Simulation summary

GGA-PBEsol gives Na2CaMgAs2 [P-4m2] a unit cell volume of 154.2 Å³ and a number of atoms in the cell of 6.
r²SCAN gives trigonal Fe3Al2Si [P-3m1] a unit cell volume of 65.99 Å³ and a number of formula units Z of 1.
r2SCAN+U predicts that Cs3Ni2F7 [I4/mmm] has a unit cell volume of 406.1 Å³ and a number of formula units Z of 2.
r²SCAN gives Ir2AlSi [I4/mmm] a unit cell volume of 106.6 Å³ and a number of atoms in the cell of 8.
GGA-PBEsol gives MgIr2O6 [Cmmm] a unit cell volume of 382.9 Å³ and a number of formula units Z of 4.
r2SCAN+U predicts that orthorhombic MgCdNp2O8 [Cmmm] has a unit cell volume of 316.3 Å³, a number of formula units Z of 2 and a volume per atom of 13.18 Å³.
PET-OMat-S (machine-learned potential) predicts that hexagonal zinc telluride [P6_3mc] has a unit cell volume of 118.3 Å³ and a number of atoms in the cell of 4.
PET-OMat-S (machine-learned potential) gives orthorhombic ordered Sn0.5Si0.5O2 [Cmmm] a unit cell volume (12 atoms) of 122.6 Å³.
r²SCAN gives SrAg2Ga2 [I4/mmm] a unit cell volume of 222.0 Å³, a number of atoms in the cell of 10 and a volume per atom of 22.20 Å³.
BEEF-vdW gives alpha-titanium a unit cell volume (2 atoms) of 34.61 Å³.
PBE+U predicts that Co5CdO8 [F-43m] has a unit cell volume of 571.8 Å³, a number of atoms in the cell of 56 and a volume per atom of 10.21 Å³.
MACE-MPA-0 (machine-learned potential) predicts that orthorhombic ZrTiMoN3 [Imm2] has a unit cell volume of 128.6 Å³ and a number of formula units Z of 2.